DFT results

| Compound | Space group | Method | Wavenumber of the most intense infrared band [cm-1] | Absolute infrared intensity of the most intense band [km/mol] | sum of infrared (IR) band intensities [km/mol] | Highest polar LO phonon frequency [cm-1] |
|---|---|---|---|---|---|---|
| LiRb2AsO4 | Cmc21 | DFT-r2SCAN | 819 | 578 | 2911 | 875 |
| CaZnTe2O6 | C2/c | r2SCAN+rVV10 and r2SCAN | 684 | 1794 | 5821 | 812 |
| Ga4InCuSe8 | P-42m | r2SCAN+rVV10 and r2SCAN | 250 | 690 | 2583 | 285 |
| TbCsSiS4 | P212121 | r2SCAN+rVV10 and r2SCAN | 501 | 402 | 2156 | 588 |
| iron(III) selenate | P21/c | r2SCAN+U and HSE06 | 840 | 1275 | 14096 | 991 |
| beta-caesium sulfate | - | DFT-r2SCAN | 1085 | 834 | 2972 | 1152 |
| Co3Al2Si3O12 | Ia-3d | r2SCAN+U and HSE06 | 873 | 3736 | 14992 | 1036 |